MnCoAs (P-62m) | r2SCAN meta-GGA | ⟨ε2^inter⟩ (800–2500 nm) 27
IrAsTe4 (P2/m) | r2SCAN+rVV10 | ⟨ε2^inter⟩ (800–2500 nm) 23
Ca2Cu3Ge5 (Ibam, no. 72) | r2SCAN meta-GGA | ⟨ε2^inter⟩ (800–2500 nm) 32
Pd3Pt3Ge2 (Pmmm) | r2SCAN meta-GGA | ⟨ε2^inter⟩ (800–2500 nm) 25
ZrIn2Al (P4/mmm, no. 123) | r2SCAN meta-GGA | ⟨ε2^inter⟩ (800–2500 nm) 34
CaRhB4 (Cmmm, no. 65) | r2SCAN meta-GGA | ⟨ε2^inter⟩ (800–2500 nm) 10
MnPdAs (P-62m) | r2SCAN meta-GGA | ⟨ε2^inter⟩ (800–2500 nm) 28
HfTaSi2As2 (P4mm) | r2SCAN meta-GGA | ⟨ε2^inter⟩ (800–2500 nm) 19
Sc6PTe3Se2 (C2/m, no. 12) | r2SCAN meta-GGA | ⟨ε2^inter⟩ (800–2500 nm) 18
ScPt2Ga2 (P21/m, no. 11) | r2SCAN meta-GGA | ⟨ε2^inter⟩ (800–2500 nm) 27
Lu3Ni2Ge3 (Cmcm, no. 63) | r2SCAN meta-GGA | ⟨ε2^inter⟩ (800–2500 nm) 30
ZrPt7 (I4/mmm, no. 139) | r2SCAN meta-GGA | ⟨ε2^inter⟩ (800–2500 nm) 64
CuAu6Al (Cmmm, no. 65) | r2SCAN meta-GGA | ⟨ε2^inter⟩ (800–2500 nm) 40
Rh2SnAs (Pmn21, no. 31) | r2SCAN meta-GGA | ⟨ε2^inter⟩ (800–2500 nm) 19
BaPd4As2 (Cmmm, no. 65) | r2SCAN meta-GGA | ⟨ε2^inter⟩ (800–2500 nm) 19
NbCuIn2 (P4/mmm, no. 123) | r2SCAN meta-GGA | ⟨ε2^inter⟩ (800–2500 nm) 13
Y4BiPTe2 (P2/m, no. 10) | r2SCAN+rVV10 | ⟨ε2^inter⟩ (800–2500 nm) 6.3
Ho6FeSb2 (P-62m, no. 189) | r2SCAN+rVV10 | ⟨ε2^inter⟩ (800–2500 nm) 30
Sc2HfCu4Si4 (Immm, no. 71) | r2SCAN meta-GGA | ⟨ε2^inter⟩ (800–2500 nm) 24
Nb2Ru3Ir3 (Pmmm, no. 47) | r2SCAN meta-GGA | ⟨ε2^inter⟩ (800–2500 nm) 40
Tb4Co3Ga16 (P4/mmm, no. 123) | r2SCAN meta-GGA | ⟨ε2^inter⟩ (800–2500 nm) 36
BaSrPt (P3m1, no. 156) | r2SCAN+rVV10 | ⟨ε2^inter⟩ (800–2500 nm) 21
SrCu2BS4 (I-42m, no. 121) | r2SCAN meta-GGA | ⟨ε2^inter⟩ (800–2500 nm) 6.8
Ti6FeRu5 (Immm, no. 71) | r2SCAN meta-GGA | ⟨ε2^inter⟩ (800–2500 nm) 17
SrRu2AsP (I4mm, no. 107) | r2SCAN meta-GGA | ⟨ε2^inter⟩ (800–2500 nm) 12
Zr2Se (Pnnm, no. 58) | r2SCAN meta-GGA | ⟨ε2^inter⟩ (800–2500 nm) 35
Hf3Ni2Ir (Cmmm, no. 65) | r2SCAN meta-GGA | ⟨ε2^inter⟩ (800–2500 nm) 34
YRh4ZnIn2 (P4/mmm, no. 123) | r2SCAN meta-GGA | ⟨ε2^inter⟩ (800–2500 nm) 25
La4P2Te (R-3m) | r2SCAN+rVV10 | ⟨ε2^inter⟩ (800–2500 nm) 11
HfZrAl2 (P4/mmm, no. 123) | r2SCAN meta-GGA | ⟨ε2^inter⟩ (800–2500 nm) 26
Au8ZnIn2 (Immm, no. 71) | r2SCAN meta-GGA | ⟨ε2^inter⟩ (800–2500 nm) 44
ZrFePt2 (P4/mmm, no. 123) | r2SCAN meta-GGA | ⟨ε2^inter⟩ (800–2500 nm) 24